Calculated properties

[Boltzmann equation in r²SCAN, with O's mass set to 12] Zn2GaO2N [Cmc21], temperature: 300, mass of: O, mass: 12.0: share of the lattice thermal conductivity that is tunnelling between modes at 300 K by the Boltzmann equation in r2SCAN, with one element's mass changed = 0.57 %, share of the heat-carrying phonons' scattering that is by four-phonon collisions at 300 K by the Boltzmann equation in r2SCAN, with one element's mass changed = 7.5 %, free path beyond which half of the heat is carried at 300 K by the Boltzmann equation in r2SCAN, with one element's mass changed = 188.6 nm, lattice thermal conductivity along a at 300 K by the Boltzmann equation in r2SCAN, with one element's mass changed = 35.06 W/(m K), lattice thermal conductivity along b at 300 K by the Boltzmann equation in r2SCAN, with one element's mass changed = 39.19 W/(m K), lattice thermal conductivity along c at 300 K by the Boltzmann equation in r2SCAN, with one element's mass changed = 43.66 W/(m K)